Computed values

* La2Cu4ZnGa3 (P-4m2, tetragonal): r²SCAN free-carrier plasma energy without interband screening 4.39 eV, minimum principal-axis bare plasma energy ħω_p,min 3.77 eV, lowest plasmon frequency 13.05 eV, −Re(ε)/Im(ε) at a wavelength of 633 nm 0.53, absorptance averaged over the solar spectrum in the opaque limit 35 %, T_lum (film thickness 10 nm) 34 %
* YMg4Ga2 (P4_2/mnm, tetragonal): r²SCAN free-carrier plasma energy without interband screening 4.07 eV, lowest plasmon frequency 12.56 eV, −Re(ε)/Im(ε) at a wavelength of 633 nm 0.33, absorptance averaged over the solar spectrum in the opaque limit 35 %, T_lum (film thickness 10 nm) 21 %, bandwidth of hyperbolic dispersion 0.00 eV
* V3RhN (Pm-3m, cubic): r²SCAN free-carrier plasma energy without interband screening 3.88 eV, lowest plasmon frequency 13.11 eV, −Re(ε)/Im(ε) at a wavelength of 633 nm 0.09, absorptance averaged over the solar spectrum in the opaque limit 37 %, T_lum (film thickness 10 nm) 17 %, average interband contribution to Im(ε) in the 800–2500 nm range 49
* La2Pd4AuAs3 (P-4m2, tetragonal): r²SCAN free-carrier plasma energy without interband screening 3.57 eV, minimum principal-axis bare plasma energy ħω_p,min 2.21 eV, lowest plasmon frequency 12.73 eV, absorptance averaged over the solar spectrum in the opaque limit 48 %, T_lum (film thickness 10 nm) 32 %, bandwidth of hyperbolic dispersion 0.00 eV
* IrPt2Ga8 (C2/m, monoclinic): r²SCAN free-carrier plasma energy without interband screening 4.61 eV, minimum principal-axis bare plasma energy ħω_p,min 3.99 eV, lowest plasmon frequency 15.13 eV, absorptance averaged over the solar spectrum in the opaque limit 40 %, T_lum (film thickness 10 nm) 23 %, bandwidth of hyperbolic dispersion 0.00 eV
* ScRh6Al5 (Cmmm, orthorhombic): r²SCAN free-carrier plasma energy without interband screening 4.06 eV, minimum principal-axis bare plasma energy ħω_p,min 3.72 eV, lowest plasmon frequency 19.12 eV, absorptance averaged over the solar spectrum in the opaque limit 49 %, T_lum (film thickness 10 nm) 30 %, bandwidth of hyperbolic dispersion 0.00 eV
* Hf3TiIn (Cmcm): r²SCAN free-carrier plasma energy without interband screening 2.62 eV, minimum principal-axis bare plasma energy ħω_p,min 1.92 eV, lowest plasmon frequency 16.39 eV, −Re(ε)/Im(ε) at a wavelength of 633 nm 0.14, absorptance averaged over the solar spectrum in the opaque limit 41 %, T_lum (film thickness 10 nm) 23 %
* ScO (P6_3/m, hexagonal): r²SCAN free-carrier plasma energy without interband screening 2.04 eV, minimum principal-axis bare plasma energy ħω_p,min 0.88 eV, lowest plasmon frequency 2.86 eV, threshold photon energy ħω_ib for interband absorption 0.35 eV, optical transparency window width ΔE above the plasmon 0.00 eV, absorptance averaged over the solar spectrum in the opaque limit 68 %
* SrAu2In2 (P4/nmm, tetragonal): r²SCAN free-carrier plasma energy without interband screening 5.10 eV, minimum principal-axis bare plasma energy ħω_p,min 3.81 eV, lowest plasmon frequency 9.36 eV, −Re(ε)/Im(ε) at a wavelength of 633 nm 0.98, absorptance averaged over the solar spectrum in the opaque limit 30 %, T_lum (film thickness 10 nm) 31 %
* Ba2Ag4Au3In (P-4m2, tetragonal): r²SCAN free-carrier plasma energy without interband screening 4.07 eV, minimum principal-axis bare plasma energy ħω_p,min 3.95 eV, lowest plasmon frequency 7.54 eV, −Re(ε)/Im(ε) at a wavelength of 633 nm 1.1, absorptance averaged over the solar spectrum in the opaque limit 33 %, T_lum (film thickness 10 nm) 42 %
* Y4SeS3 (Pm-3m, cubic): r²SCAN free-carrier plasma energy without interband screening 6.60 eV, lowest plasmon frequency 2.99 eV, optical transparency window width ΔE above the plasmon 0.00 eV, −Re(ε)/Im(ε) at a wavelength of 633 nm 4.1, absorptance averaged over the solar spectrum in the opaque limit 22 %, T_lum (film thickness 10 nm) 79 %
* Co2CrGe (P4/mmm, tetragonal): r²SCAN free-carrier plasma energy without interband screening 3.32 eV, minimum principal-axis bare plasma energy ħω_p,min 2.79 eV, lowest plasmon frequency 19.35 eV, absorptance averaged over the solar spectrum in the opaque limit 48 %, T_lum (film thickness 10 nm) 19 %, bandwidth of hyperbolic dispersion 0.00 eV